Formula, Space group, Theory, Result
Pd5Te2, C2/m, r2SCAN+rVV10, cell volume V 483.8 Å³; number of formula units Z 4
Ag2BeSiTe4, I-4, r2SCAN, cell volume V (Z = 2) 449.1 Å³; volume per atom 28.07 Å³